Calculations on ThMn2Ni2Cu in No. 191 with DFT-PBE yield a volume of 15 Å³/atom.